## cubic SrHfO3 (space group Pm-3m)
DFT-r2SCAN results
principal component of the electric field gradient at the strontium site: 0.00 ×10²¹ V/m²
principal component of the electric field gradient at the hafnium site: 0.00 ×10²¹ V/m²
principal component of the electric field gradient at the oxygen site: -1.51 ×10²¹ V/m²
EFG asymmetry parameter η at the O site: 0.00
O NQCC (absolute value): 0.933 MHz
highest O NQR frequency: 0.280 MHz

## Tl3CeAc2Te6 (space group C2/m)
r2SCAN+rVV10 results
Ce–Te nearest-neighbor distance: 3.22 angstrom
Ac–Te nearest-neighbor distance: 3.32 angstrom
Tl–Te nearest-neighbor distance: 3.46 angstrom

## Sc2MgIr3 (space group Cmmm)
DFT-r2SCAN results
Sc–Ir nearest-neighbor distance: 2.71 angstrom
Mg–Ir nearest-neighbor distance: 2.75 angstrom

## GdMn12 (space group Imm2)
DFT-r2SCAN results
L* value: 74
CIELAB red-green coordinate a*: 2
yellowness (b*): 0.00
C*_ab: 2

## Y2Rh5InGe2 (space group P4/mbm)
DFT-r2SCAN results
ρλ along the worst axis: 93.0 ×10⁻¹⁶ Ω m²

## YSe2 (space group P21/c)
r2SCAN with spin–orbit coupling results
remark: The undoped crystal's own electrons and holes change the coefficient by 10 μV/K or more up to 10¹⁹ per cm³ at 600 K and up to 10¹⁹ at 900 K, and the second set's often at heavier doping and lower temperature too. Those values hang on the gap, and on giving electrons and holes the same relaxation time. r2SCAN usually makes a gap too narrow. HSE06 gives these bands a gap of 0.54 eV
Seebeck coefficient along the maximum-conductivity direction at zero doping and T = 300 K: 468 μV/K
Seebeck coefficient along the maximum-conductivity direction at zero doping and T = 600 K: 308 μV/K
Seebeck coefficient along the maximum-conductivity direction at zero doping and T = 900 K: 262 μV/K
300 K undoped thermopower along the axis of second-highest σ: 290 μV/K
600 K undoped thermopower along the axis of second-highest σ: 191 μV/K
900 K undoped thermopower along the axis of second-highest σ: 154 μV/K

## In2Sn5 (space group R-3m)
DFT-r2SCAN results
plasma energy ħω_p: 9.02 eV
rms band velocity at the Fermi level: 12.7 ×10⁵ m/s
product of resistivity and mean free path: 8.05 ×10⁻¹⁶ Ω m²
minimum plasma frequency: 8.53 eV
maximum Drude plasma frequency: 9.25 eV
resistivity × MFP along the best axis: 7.73 ×10⁻¹⁶ Ω m²

## Ca4N2ClI (space group R-3m)
DFT-r2SCAN results
hole effective mass m_h* harmonically averaged over directions: 0.787 m_e

## (100) TiTa2Nb2 surface (space group C2/m), 13.4 Å slab
DFT (LDA) results
mean density of states in a window of roughly ±0.2 eV centred on E_F: 1.395 states/eV per atom

## Ag3FeV2O8 (space group C2/c)
r2SCAN+U results
RMS atomic displacement (V, a axis, 298 K): 0.082 angstrom
V rms displacement from equilibrium along b, ⟨u_b²⟩^(1/2), at 298 K: 0.086 angstrom
root-mean-square displacement of vanadium along the c axis at 298 K: 0.098 angstrom
RMS atomic displacement (O, a axis, 298 K): 0.116 angstrom
O rms displacement from equilibrium along b, ⟨u_b²⟩^(1/2), at 298 K: 0.111 angstrom
root-mean-square displacement of oxygen along the c axis at 298 K: 0.120 angstrom

## Sm3TbO6 (space group R-3)
DFT-r2SCAN results
remark: 4f levels left out
E_above_hull: 10 meV atom⁻¹
ρ_calc: 7.29 g/cm³

## LaTiTaO6 (space group Pna21)
DFT-r2SCAN results
bulk modulus B_0: 176 GPa

## Ag2CrTe4 (space group Imma)
r2SCAN+rVV10 results
log-log slope of magnetic moment versus volume: 0.97
K: 55.0 GPa

## triclinic Ag2Mo2O7, point defect V_{Ag}, Wyckoff 2i, at 0.21 0.21 0.23 in direct coordinates
r2SCAN with HSE06 band edges results
remark: further charges may be stable
number of unpaired electrons (q = 0): 1
number of unpaired electrons (q = -1): 0.00

## ScBr2Cl (space group C2/m)
r2SCAN+rVV10 results
E_above_hull: 6 meV atom⁻¹
atomization energy per atom: 4.26 eV per atom
ρ_calc: 3.43 g/cm³

## Pd2Ag2Au7 (space group Immm)
DFT-r2SCAN results
occupation n_4d per Pd atom: 9.5
barycentre of the filled part of the Pd 4d band referenced to the Fermi energy: -2.14 eV
occupation n_4d per Ag atom: 9.9
barycentre of the filled part of the Ag 4d band referenced to the Fermi energy: -4.45 eV
occupation n_5d per Au atom: 9.8
barycentre of the filled part of the Au 5d band referenced to the Fermi energy: -3.98 eV